DFT results

Within HISS, a (10-10) film of Y2Pt4InAl (about 8 Å thick) is found to have a N(E) within ~0.2 eV of EF of 0.380 states/eV per atom.

Within r2SCAN shifted to the HSE06 gap+SOC, SbTeBr (P3m1) is found to have a calculated E_onset − Eg of 0.17 eV, a direct absorption onset at α = 10 μm⁻¹ of 1.81 eV, a direct absorption coefficient at 589 nm of 16 per μm and an ideal PCE at 0.5 μm absorber thickness (direct transitions only) of 26.8 %.